| formula | symmetry | system | method | E_vac − E_CBM [eV] |
|---|---|---|---|---|
| (10-1) AgHgPS4 surface | Pc, No. 7 | terminated by S over 2 S, from the bulk band edges | HSE06 | 4.4 |